According to r2SCAN shifted to the HSE06 gap, monoclinic Na<sub>3</sub>LiTc<sub>2</sub>O<sub>6</sub> (No. 12) has a refractive index at 589 nm (perpendicular to the ab plane) of 1.99, a refractive index at 589 nm (along b) of 2.23 and a refractive index at 589 nm (along a) of 2.24. According to DFT (r2SCAN), monoclinic zinc diazide (No. 5) has an elastic constant (C11) of 38.5 GPa, an elastic constant (C12) of 18.4 GPa, an elastic constant (C13) of 5.7 GPa, an elastic constant (C22) of 33.0 GPa, an elastic constant (C23) of 11.8 GPa and an elastic constant (C33) of 42.7 GPa. At the r2SCAN+rVV10 with HSE06 band edges level, the Ca<sub>2</sub>V<sub>2</sub>O<sub>7</sub>(100)/AlF<sub>3</sub>(01-12) interface shows a valence offset (film less substrate) of 3.03 eV and a conduction offset (film less substrate) of -3.21 eV. At the DFT (r2SCAN) level, monoclinic Na<sub>4</sub>Li<sub>2</sub>GeSbS<sub>2</sub> (No. 6) shows a least plasma energy over polarisations of 1.16 eV, a ratio of the second-greatest to the greatest of the three principal plasma energies of 0.91, a share of sunlight that a flat surface absorbs of 79 %, a transmittance of daylight through a film 10 nm thick of 76 %, a plasmonic quality −ε1/ε2 at 633 nm of 0.00 and a reflectance at 633 nm of 18 %. At the hybrid DFT (HSE06) level, a fluorine-for-oxygen substitution in tetragonal zirconium orthogermanate (No. 88) shows a transition level above valence band (+1/-1) of 4.66 eV and a transition level below conduction band (+1/-1) of 1.12 eV. According to DFT (r2SCAN), tetragonal La<sub>2</sub>Ni<sub>2</sub>GeSi (No. 99) has a plasma frequency of 3.02 eV, a rms Fermi velocity of 3.14 ×10⁵ m/s, a resistivity times mean free path of 19.3 ×10⁻¹⁶ Ω m², a lowest plasma frequency of 2.64 eV, a highest plasma frequency of 3.20 eV and a resistivity times mean free path along best axis of 17.5 ×10⁻¹⁶ Ω m². At the HSE06 with spin–orbit coupling level, electrons in the conduction band of rhombohedral BiAsTeSe<sub>2</sub> (No. 160) shows a highest power factor over relaxation time (300 K) of 3.3 ×10¹⁰ W/(m K² s), a highest power factor over relaxation time (600 K) of 9.5 ×10¹⁰ W/(m K² s) and a highest power factor over relaxation time (900 K) of 23 ×10¹⁰ W/(m K² s). According to r2SCAN+U+rVV10, tetragonal (NH<sub>4</sub>)<sub>2</sub>MnCl<sub>6</sub> (No. 87) has a calculated least direct gap of 0.99 eV. According to r2SCAN with spin–orbit coupling, Fe3Ni (P2/m) has a magnetic anisotropy constant of 1.16 MJ/m³, a magnetic anisotropy energy of 0.083 meV per magnetic atom, a magnetic anisotropy field of 1.3 T, a magnetic hardness parameter of 0.52, a bound on the energy product of 1052 kJ/m³ and a spin magnetisation of 2.30 T. At the DFT (r2SCAN) level, tetragonal Cu<sub>4</sub>AlS<sub>5</sub> (No. 82) shows a volume of 17.8 Å³/atom. According to DFT (PBEsol), tetragonal AgInGa<sub>4</sub>S<sub>4</sub>Se<sub>4</sub> (No. 111) (+0.75% shear strain between [110] and [001]) has an energy relative to the unstrained cell of 0.080 meV/atom and a shear stress of 0.143 GPa. According to DFT (r2SCAN), orthorhombic YAuGa<sub>4</sub> (No. 63) has an electrons per atom (filled shells, Ga 4p) of 2.1 and a band centre from the Fermi level (filled shells, Ga 4p) of -4.04 eV. At the hybrid DFT (HSE06) level, triclinic MgHfV<sub>2</sub>O<sub>6</sub> (No. 1) shows a calculated least direct gap of 2.98 eV and a calculated band gap with spin-orbit coupling of 2.93 eV. According to r2SCAN+rVV10, PtCoO<sub>2</sub>(0001) on AgInO<sub>2</sub>(01-12) has a shortest distance across of 2.03 Å and an interface dipole of 0.774 eV. At the HISS+SOC level, trigonal Al<sub>2</sub>BPAs<sub>2</sub> (11-20) (No. 156) (5.6 Å film) shows a surface ionization energy of 5.35 eV. At the DFT (PBEsol) level, orthorhombic LaRuSi<sub>2</sub> (No. 63) shows an elastic Debye temperature of 412.8 K. According to DFT (r2SCAN), tetragonal Pt<sub>3</sub>Cu (No. 123) has a volume of 14.4 Å³/atom. At the LAK level, TaIrNi (P63/mmc) shows a density of states within about 0.2 eV of the Fermi level of 0.265 states/eV per atom. According to r2SCAN+rVV10, tetragonal Ag<sub>3</sub>InGa<sub>2</sub>Se<sub>6</sub> (105) (No. 82) has a surface energy of 0.50 J/m2. According to hybrid DFT (HSE06), orthorhombic SrPbTi<sub>2</sub>O<sub>6</sub> (No. 25) has a density of 6.535 g/cm³, a mean distance to the nearest neighbour of 2.006 Å, a lattice constant a of 3.880 Å, a lattice constant b of 7.779 Å, a lattice constant c of 4.096 Å and a mean distance from the Sr site to its 8 nearest neighbours of 2.673 Å. At the r2SCAN+rVV10 level, K<sub>3</sub>OI(100) on YN(100) shows a work of separation of 0.84 J/m², a shortest distance across of 2.19 Å and an interface dipole of -1.99 eV. According to DFT (r2SCAN), orthorhombic TaW<sub>2</sub>MoB<sub>4</sub> (No. 25) has a resistivity times mean free path along worst axis of 11.9 ×10⁻¹⁶ Ω m². According to hybrid DFT (HSE06), an aluminum-on-calcium antisite defect in monoclinic Ca<sub>4</sub>Al<sub>2</sub>Si<sub>2</sub>O<sub>11</sub> (No. 5) (site 4c at 0.24 0.51 0.22) has a transition level above valence band (+1/0) of 5.17 eV, a transition level below conduction band (+1/0) of 1.40 eV, a transition level above valence band (0/-1) of 5.21 eV and a transition level below conduction band (0/-1) of 1.36 eV. At the r2SCAN+rVV10 level, trigonal Pt<sub>2</sub>Bi<sub>3</sub>Te (No. 164) shows a nearest neighbours (Pt–Te) of 2.65 Å and a nearest neighbours (Pt–Bi) of 2.74 Å.